* ordered Hf0.5Zr0.5O2 [Pc], defect pair of zirconium-site aluminum and hafnium-site titanium, chemically ordered alloy: hybrid DFT (HSE06) (remark: the host may rearrange around Al_Zr–Ti_Hf(+2); shallow levels aren't counted) max. stable charge state 2 e
* NbCo4B2 [Cmmm]: DFT (r2SCAN) magnetisation μ0M 0.95 T, spin polarization of the density of states at the Fermi level -27 %
* monoclinic NbPd2Pt3 [P21/m]: DFT (r2SCAN) absorption cross section per particle volume (C_abs/V) for a small sphere immersed in water, 400 to 700 nm 8.4 μm²/μm³, absorption cross section per particle volume (C_abs/V) for a small sphere immersed in water, 700 to 1350 nm 3.1 μm²/μm³
* orthorhombic Nb2CoB2 [Cmmm]: DFT (r2SCAN) ħω_p 3.77 eV, root mean square (RMS) electron velocity on the Fermi surface 4.50 ×10⁵ m/s, electrical resistivity times electron MFP 16.7 ×10⁻¹⁶ Ω m², smallest principal plasma frequency 3.31 eV, highest plasma frequency ωp in any direction 4.21 eV, product of resistivity and electron mean free path along the most favourable axis 14.1 ×10⁻¹⁶ Ω m²
* tetragonal Ni2PtAl3 [P4/mmm]: DFT (r2SCAN) real part of the relative permittivity at 633 nm -0.18, imaginary part of the dielectric function at 633 nm 7.6
* cubic ScPd3(110) grown on cubic SrF2(110): r²SCAN+rVV10 (remark: this method failed a lab check: work of separation) ideal work of separation 1.40 J/m²
* hexagonal ZrRu6P4 [P-6m2], (10-10) facet, Ru termination above 2 P: DFT (r2SCAN) workfunction 4.13 eV
* TiP-type molybdenum monocarbide: optB86b-vdW lattice constant a 3.004 Å, unit-cell parameter c 10.677 Å [observed: a = 2.932, c = 10.97 Å (γ′, hexagonal, x-ray diffraction)]
* trigonal BaGaNpO6 [P312]: DFT (r2SCAN) E above hull 158 meV/atom, cohesive energy per atom 5.53 eV/atom, mass per unit volume 6.28 g/cm3, spin-orbit-corrected formation energy per atom -2.661 eV/atom
* Ba2Pt4SnAs3 [P-4m2]: DFT (r2SCAN) interband ε2 at 3 eV 8.0, interband ε2 at 5 eV 8.0
* Rh5Ir3 [Pmm2]: DFT (r2SCAN) DOS at EF with SOC 1.09 per eV per atom, cohesive energy with SOC 5.71 eV/atom
* monoclinic MnNbO4 [P2/c]: r²SCAN+U (remark: elastically unstable) second-order elastic constant C44 4.5 GPa, second-order elastic constant C55 113 GPa, second-order elastic constant C66 -77.7 GPa, second-order elastic constant C15 23.1 GPa, second-order elastic constant C25 16.8 GPa, second-order elastic constant C35 60.4 GPa
* Ti2AlN [P63/mmc], +1% biaxial strain in the (0001) plane: DFT (r2SCAN) lattice constant a 3.007 Å, unit-cell parameter c 13.53 Å, mass per unit volume 4.285 g/cm3, average nearest-neighbor distance 2.270 Å, shortest Al–X distance (X in the first shell) 2.824 Å, longest Al–neighbour distance in the first coordination sphere 3.007 Å [observed: unstrained Ti2AlN (MAX phase, P63/mmc): a = 2.98, c = 13.61 Å; unstrained Ti2AlN (hexagonal H phase, P63/mmc): density 4.31 g/cm³ (298 K, calculated from lattice parameters)]
* Mn2PdAl3 [P4/mmm], spins alternating (110) planes: DFT-PBEsol atomic volume 13.2 Å³/atom
* orthorhombic NdAsO3 [Pnma]: DFT (r2SCAN) ΔHf -2.51 eV/atom
* rhombohedral lithium hexafluoroarsenate [R-3], interstitial lithium: r²SCAN with HSE06 band edges (remark: further charges may be stable) photoluminescence linewidth at 300 K for recombination of a valence-band hole with the defect in charge state 0 1.00 eV
* trigonal PbGe3Si8 [P3m1]: rev-vdW-DF2 (remark: doubtful: it includes the strain energy of another functional's geometry) ΔHf 0.13 eV/atom
* tetragonal tricalcium aluminate [I4/mmm]: DFT (r2SCAN) total magnetic moment per atom 0.00 μB/atom
* monoclinic ordered In0.5Ga1.5Se2Te [Cm]: hybrid DFT (HSE06) minimum optical phonon frequency ω_min at the Γ point (imaginary modes negative) 39.08 cm-1
* orthorhombic Y6Mg5Zn [Cmmm]: DFT (r2SCAN) avg. Bader vol. (Y) 22.6 Å³, avg. Bader vol. (Mg) 30.2 Å³, avg. Bader vol. (Zn) 35.4 Å³
* monoclinic Cs3CePu2Se6 [C2/m]: r²SCAN+rVV10 electron effective mass m* 19.00 m0
* YF3, Li migration by the interstitial mechanism, orthorhombic, charge +1: hybrid DFT (HSE06) (remark: this method missed its lab check) activation energy for migration along [0 1 0] 1.08 eV
* Nb2MoTe6 [C2/m]: r²SCAN+rVV10 ρλ product along the least favorable axis 137 ×10⁻¹⁶ Ω m²
* hexagonal ScIr3B4 [P63/m]: DFT (r2SCAN) bare conduction-electron plasma energy Ep 2.02 eV, smallest principal value of unscreened ħω_p 1.82 eV, solar absorptance of an opaque sample 51 %, T_lum (film thickness 10 nm) 17 %, spectral width of the indefinite-permittivity range 0.00 eV, interband ε2 averaged over 800–2500 nm 16